Computed values

PBEsol run on InGa3NAs3 [No. 6], under biaxial strain of +3% in the (010) plane finished: density of states within about 0.2 eV of the Fermi energy = 0.092 states/eV per atom, energy relative to the unstrained structure = 17.96 meV atom⁻¹, direction-averaged in-plane stress σip (positive for tension) = 4.467 GPa
r2SCAN run on CaPdTeO6 [P-31c] finished: E_form = -1.5 eV atom⁻¹
r2SCAN run on Ta2Cr3Co [R-3m] finished: absorptive part ε2 of the interband dielectric function averaged from 800 to 2500 nm = 43
r2SCAN run on LiAm(CN2)2 [No. 11] finished: density of states effective mass for electrons = 6.9 m_0, effective density of states in the conduction band at 300 K = 4.5e+20 per cm³, separation between the lowest conduction band and the next one of the same spin = 0.00 eV, absolute energy difference between the majority- and minority-spin conduction band edges = 2.55 eV, mh* = 2.4 m_0, hole density-of-states effective mass = 1.6 m_0
r2SCAN run on YCo2P2 [P4/nmm] finished: average QTAIM atomic volume of Y = 13.5 Å3, average QTAIM atomic volume of Co = 11.7 Å3, average QTAIM atomic volume of P = 15.9 Å3
PBEsol run on LaPtAlSi2 (100) surface [No. 107], 6.5-Å-thick slab finished: density of states within about 0.2 eV of the Fermi energy = 0.472 states/eV per atom
r²SCAN+rVV10 run on RbAg2IBr2 [No. 11] finished: ratio of bulk modulus to shear modulus = 2.32, vl = 2.11 km/s, shear-wave speed cs = 1.10 km/s, average sound velocity = 1.23 km/s, θD = 116 K, amorphous limit of the lattice thermal conductivity = 0.24 W/mK
r²SCAN+rVV10 run on LiTl4Pa3Se8 [R-3m] finished: number of 6s electrons per thallium atom in filled states = 1.9, centre of gravity of the occupied Tl 6s states with respect to the Fermi energy = -5.76 eV, number of 6p electrons per thallium atom in filled states = 0.9, number of 6d electrons per protactinium atom in filled states = 2.4, number of 5f electrons per protactinium atom in filled states = 1.8, centre of gravity of the occupied Pa 5f states with respect to the Fermi energy = -1.09 eV
r²SCAN+rVV10 run on amorphous Hf52Al48 oxynitride with 50% N (remark: a learned potential made the glass) finished: harmonic heat capacity at 100 K = 0.124 J/(g K), harmonic heat capacity at 150 K = 0.192 J/(g K), harmonic heat capacity at 200 K = 0.250 J/(g K), harmonic heat capacity at 250 K = 0.296 J/(g K), harmonic heat capacity at 300 K = 0.332 J/(g K), harmonic heat capacity at 400 K = 0.380 J/(g K)
r²SCAN+rVV10 with HSE06 band edges run on Pnma SnS(100)/P-3m1 CaMg2Bi2(01-11) heterojunction, coincidence cell 2 finished: band offset VBM(SnS) − VBM(CaMg2Bi2) = -0.0857 eV, band offset CBM(SnS) − CBM(CaMg2Bi2) = 0.573 eV
PBEsol run on K2CaMg2Te4 [C2/m] (remark: without LO-TO splitting) finished: highest Γ-point phonon frequency = 295 1/cm
HSE06 run on HoH3 [No. 165] finished: intrinsic a-axis thermopower at 300 K = 19 μV K⁻¹, intrinsic a-axis thermopower at 600 K = 13 μV K⁻¹, intrinsic a-axis thermopower at 900 K = 11 μV K⁻¹, intrinsic Scc(300 K) = 77 μV K⁻¹, intrinsic Scc(600 K) = 54 μV K⁻¹, intrinsic Scc(900 K) = 45 μV K⁻¹
r²SCAN + SOC run on orthorhombic OsB2 [Pmmn] (remark: The undoped crystal's own electrons and holes change the coefficient by 10 μV/K or more up to 10²¹ per cm³ at 300 K, up to 10²¹ at 600 K and up to 10²¹ at 900 K, and the second set's often at heavier doping and lower temperature too. Those values, of which some even have their sign reversed, hang on the overlap, and on giving electrons and holes the same relaxation time. r2SCAN can close a real gap. HSE06 gives these bands no gap) finished: undoped thermopower S at 300 K with relaxation time inversely proportional to the DOS = 3 μV K⁻¹, undoped thermopower S at 600 K with relaxation time inversely proportional to the DOS = 7 μV K⁻¹, undoped thermopower S at 900 K with relaxation time inversely proportional to the DOS = 11 μV K⁻¹
r2SCAN run on NaCu(IO3)3 [No. 2] finished: electron effective mass m* = 28.00 m_0
r2SCAN run on HfTaC [No. 156] finished: calculated density = 13.79 g/cm^3, energy relative to competing phases = 78 meV atom⁻¹, cohesive energy Ec = 7.99 eV atom⁻¹, electronic density of states at the Fermi level N(EF) = 0.77 per eV per atom
r²SCAN+rVV10 run on glassy Zr21.2Hf15.3O44.4N19 (remark: a learned potential made the glass) finished: mean Born effective charge of hafnium = 5.00 e, mean Born effective charge of nitrogen = -3.36 e, mean Born effective charge of oxygen = -2.72 e, mean Born effective charge of zirconium = 5.06 e
PET-OMat-S (machine-learned potential) run on LuSc2S3 [P-3m1] finished: volume = 18 Å^3/atom
HSE06 run on K3HBrCl [P21/m] finished: calculated band gap Eg = 4.8 eV
HSE06 run on anti-bixbyite Mg3P2 (211) surface, terminated by half a layer of Mg2P2 over MgP, from the bulk band edges finished: surface ionization energy = 5.8 eV
r²SCAN+rVV10 with HSE06 band edges run on I41/amd YSi2(101)/P63mc ZnO(11-20) interface (remark: this method failed a lab check: a barrier's change between two metals on one substrate) finished: electron Schottky barrier = -0.0783 eV, hole Schottky barrier = 2.60 eV
r2SCAN run on ZrGeO4 [I41/a] finished: calculated density = 6.00 g/cm^3, energy relative to competing phases = -12 meV atom⁻¹, cohesive energy Ec = 6.26 eV atom⁻¹
r²SCAN+U run on MnSi(BO3)2 [R-3] finished: Néel transition temperature = 0.66 K, magnetic ordering temperature in the mean-field approximation = 1.5 K, paramagnetic Curie–Weiss temperature = -4.3 K, spin wave (SW) bandwidth WSW = 0.28 meV, spin-wave velocity along the fastest direction = 0.16 km/s, spin-wave velocity along the slowest direction = 0.03 km/s
PBEsol run on Ca2CuB [No. 160] finished: minimum optical phonon frequency ω_min at the Γ point (imaginary modes negative) = 122.0 1/cm, e-ph resistivity at 300 K (I ∥ ab) = 22.55 uOhm cm, phonon contribution to the c-axis resistivity at 300 K = 65.57 uOhm cm, λe-ph = 0.333, electron mean free path λ (300 K) = 7.188 nm
r²SCAN with HSE06 band edges run on HfC on β-Ga2O3(100) (remark: this method failed its lab check) finished: electron Schottky barrier = -0.03 eV, hole Schottky barrier = 4.21 eV